First-principles data

crystal; symmetry; system; functional; result
Ag1 Rb1 Se4; #19; N incorporated on the Se sublattice, 4a (0.14, 0.36, 0.82); HSE06; "trap level Et − Ev (+/0) 0.29 eV; trap depth Ec − Et (+/0) 1.65 eV; trap level Et − Ev (0/−) 1.25 eV; trap depth Ec − Et (0/−) 0.69 eV"
B1 Cr2 Pt6; #225; -; r2SCAN; "DOS at the Fermi level (SOC included) 0.76 per eV per atom; cohesive energy including spin-orbit coupling 5.21 eV/atom"
Mg1 Sr4; #87; -; r2SCAN; "strontium electric field gradient (Vzz) -1.42 ×10²¹ V/m²; ηQ(Sr) 0.78; absolute value of the nuclear quadrupole coupling constant of strontium 10.5 MHz; highest pure quadrupole resonance frequency of strontium 1.66 MHz; magnesium electric field gradient (Vzz) -0.14 ×10²¹ V/m²; ηQ(Mg) 0.00"
In1 Pt1 Zn2; #119; at the lattice parameters of PtAu₂In; r2SCAN; "density of states N(E) averaged over approximately EF ± 0.2 eV 0.286 states/eV per atom; mean carrier speed at the Fermi energy 8.551 10⁵ m/s; intraband plasma frequency ωp (isotropic average) 6.071 eV; Drude plasma frequency for light polarized in the basal plane 6.704 eV; c-axis unscreened plasma energy 4.548 eV; direction-averaged resistivity scaling figure of merit (ρ0λ) 15.55 10⁻¹⁶ Ω m²"
C1 Ge3 Si4; #115; As incorporated on the Ge sublattice (site 1 of 2), 1 of 12 replaced; GFN1-xTB (tight binding); density of states N(E) averaged over approximately EF ± 0.4 eV 0.176 states/eV per atom
Ca1 Ru1 Zn1; #74; -; r²SCAN+SOC; atomic volume 18 Å³ per atom
(100)-oriented As2 Cu1 Yb1 surface; #129; 3.9 Å thick layer; PBEsol; specific surface energy 1.0 J/m²
Ba1 Ni1 O8 S2; #12; 300 K; r²SCAN+U; median group velocity of heat-carrying phonons 2.2 km s⁻¹